| formula | symmetry | method | result | experiment |
|---|---|---|---|---|
| KPdPS₄ | P4₂/mnm | r2SCAN+rVV10 | theoretical direct gap E_g^dir 1.65 eV | - |
| B4 magnesium oxide | - | r2SCAN | shear modulus 47.8 GPa; Young's modulus 127 GPa; Poisson's ratio σ 0.33; ρ_calc 2.84 g/cm³; hydrostatic bulk modulus 115 GPa; elastic anisotropy (universal index) 0.87 | MgO (Fm-3m): Poisson's ratio 0.18 (298 K), bulk modulus 162.8 GPa (single crystal, adiabatic, ultrasonic); MgO (cubic, Fm-3m): Young's modulus 320 GPa; MgO (magnesia, Fm-3m): density 3.58 g/cm³; MgO (periclase, Fm-3m): shear modulus 130.8 GPa (single crystal, 298 K, Hill average from single-crystal moduli) |